We ran r2SCAN meta-GGA on CsCl-type RuTi and found that its unit-cell volume (2 atoms) is 28.92 Å³ and its volume per atom is 14.46 Å³.
We ran vdW-DF-C09 on anatase-type SnO2 and found that its unit cell volume (Z = 4) is 172.4 Å³.
We ran DFT (PBEsol) on Ru2TaTi (space group P4/mmm) and found that its unit cell volume (4 atoms) is 59.15 Å³.
When Al2GaHf (space group I4/mmm) is calculated with HSE06 hybrid DFT, the cell volume V (Z = 2) is 137.5 Å³.
When NaCuF4 (space group Cmc21) is calculated with r2SCAN meta-GGA, the cell volume V is 295.2 Å³ and the number of formula units Z is 4.
When SrCaTeO5 (space group P1) is calculated with HSE06 hybrid DFT, the unit cell volume is 126.2 Å³, the number of atoms in the cell is 8 and the volume per atom is 15.77 Å³.
When InCuPd2 (space group I4/mmm) is calculated with DFT (PBEsol), the unit cell volume is 119.5 Å³ and the number of atoms in the cell is 8.
We ran DFT (PBEsol) on TaBa3O6 (space group C2/m) and found that its volume of the conventional unit cell is 340.3 Å³ and its number of formula units Z is 2.
We ran rev-vdW-DF2 on InCl3 (space group C2/m) and found that its cell volume V is 427.8 Å³ and its number of formula units Z is 4.
When 3R-CaGe2 is calculated with rev-vdW-DF2, the volume of the unit cell (hexagonal axes, Z = 3) is 219.6 Å³.
We ran DFT (PBEsol) on Al2AsP (space group P-4m2) and found that its unit-cell volume is 86.60 Å³ and its number of formula units Z is 1.
When Mo3WS7Te (space group Pm) is calculated with rev-vdW-DF2, the volume of the conventional unit cell is 226.4 Å³ and the number of formula units Z is 1.
When Rb2B2SeS5 (space group P21) is calculated with DFT (PBEsol), the unit-cell volume is 468.5 Å³, the number of atoms in the cell is 20 and the volume per atom is 23.43 Å³.
When Cu2AgNi (space group R3m) is calculated with EAM (force field), the volume of the conventional unit cell (hexagonal axes) is 160.1 Å³, the number of formula units Z is 3 and the volume per atom is 13.35 Å³.
We ran r2SCAN meta-GGA on willemite-II Si3N4 and found that its volume of the conventional unit cell is 267.4 Å³ and its number of atoms in the cell is 28.
When Sc4STe5 (space group C2/m) is calculated with DFT (PBEsol), the unit cell volume is 525.4 Å³ and the number of formula units Z is 2.
We ran r2SCAN meta-GGA on BaTiP2 (space group Cmcm) and found that its volume of the conventional unit cell is 391.8 Å³, its number of formula units Z is 4 and its volume per atom is 24.49 Å³.
When cubic perovskite TiBaO3 is calculated with DFT (PBEsol), the cell volume V (5 atoms) is 62.67 Å³.
When PdCoNi (space group P-6m2) is calculated with MACE-MPA-0 (machine-learned potential), the volume of the unit cell is 38.35 Å³ and the number of formula units Z is 1.
When CdAg2Y (space group Fm-3m) is calculated with r2SCAN meta-GGA, the unit cell volume is 334.2 Å³, the number of atoms in the cell is 16 and the volume per atom is 20.89 Å³.
We ran HISS+SOC on In5RuLu (space group P4/mmm) and found that its unit cell volume is 155.0 Å³ and its number of formula units Z is 1.
When Pb4HgS5 (space group R-3m) is calculated with vdW-DF-cx, the cell volume (hexagonal axes) is 756.8 Å³ and the number of atoms in the cell is 30.
We ran MACE-MPA-0 (machine-learned potential) on BaGeF6 (space group R-3m) and found that its unit cell volume (hexagonal axes, Z = 3) is 351.6 Å³ and its volume per atom is 14.65 Å³.
When KH (space group Fm-3m) is calculated with vdW-DF2, the cell volume (8 atoms) is 181.6 Å³.
When MgAu2Sn (space group P4/mmm) is calculated with PBEsol+SOC, the volume of the conventional unit cell is 75.28 Å³, the number of formula units Z is 1 and the volume per atom is 18.82 Å³.
When Ga3MnSr (space group Pm-3m) is calculated with SevenNet-l3i5 (machine-learned potential), the conventional cell volume (5 atoms) is 107.6 Å³ and the volume per atom is 21.52 Å³.
When ZnPb2SSe2 (space group P-3m1) is calculated with r2SCAN meta-GGA, the unit cell volume is 148.2 Å³ and the number of formula units Z is 1.
We ran DFT (PBE) on CuTb2KSe4 (space group Cmcm) and found that its cell volume (32 atoms) is 840.0 Å³ and its volume per atom is 26.25 Å³.
We ran HSE06 hybrid DFT on AgBC4As4 (space group P-43m) and found that its cell volume is 311.5 Å³ and its number of atoms in the cell is 10.
When W3SiGe5 (space group C2) is calculated with optB88-vdW, the cell volume (Z = 2) is 277.8 Å³.
We ran r2SCAN meta-GGA on Zn2Au8Hf (space group C2/m) and found that its conventional cell volume is 376.0 Å³ and its number of atoms in the cell is 22.
We ran DFT (PBEsol) on Hf5CAs4 (space group R-3m) and found that its conventional cell volume (hexagonal axes) is 531.8 Å³ and its number of atoms in the cell is 30.